Simulation summary

silver thioaluminate (AgAlS2) (space group No. 166) was studied in SOGGA, where its cell volume (hexagonal axes) equals 228.3 Å³ and its number of formula units Z equals 3. Within DFT-r2SCAN, AuPdPtZr (space group No. 47) is found to have a cell volume of 68.02 Å³ and a number of formula units Z of 1. TmTe2 (space group No. 58) was studied in DFT-r2SCAN, where its cell volume (12 atoms) equals 410.2 Å³ and its volume per atom equals 34.18 Å³. Within r2SCAN+rVV10, Ga3Te2Se (space group No. 63) is found to have a cell volume (Z = 8) of 1363 Å³ and a volume per atom of 28.39 Å³. Within PBE+U, InFeTiO4 (space group Imma) is found to have a cell volume of 352.2 Å³ and a number of atoms in the cell of 28. dihafnium sulfide (Hf2S) (space group No. 194) was studied in PET-OMAD-S (machine-learned potential), where its cell volume equals 113.3 Å³ and its number of formula units Z equals 2. Within r2SCAN+U, PuLi2NaCl6 (space group No. 146) is found to have a cell volume (hexagonal axes, Z = 3) of 711.6 Å³ and a volume per atom of 23.72 Å³. Ga2Fe3Si4 (space group No. 63) was studied in DFT-PBEsol, where its cell volume equals 439.9 Å³ and its number of formula units Z equals 4. RuLaBa2O6 (space group No. 225) was studied in DFT-r2SCAN (remark: not the ground state), where its cell volume equals 631.2 Å³ and its number of formula units Z equals 4. AuIn2Sb3 (space group No. 164) was studied in PET-OMat-S (machine-learned potential), where its cell volume equals 164.3 Å³ and its number of formula units Z equals 1. VNaSi2O6 (space group No. 15) was studied in DFT-HSE06, where its cell volume equals 428.8 Å³ and its number of atoms in the cell equals 40. Within DFT-PBE, Sn2CdPb3Te6 (space group No. 38) is found to have a cell volume of 802.4 Å³ and a number of formula units Z of 2.